Computed values

Sr2YOsO6 (space group P4/mnc, no. 128)
functional: DFT-r2SCAN
largest altermagnetic band splitting: 0.03 eV
stabilization energy of the best altermagnetic state over the best non-altermagnetic state: 11.0 meV per magnetic atom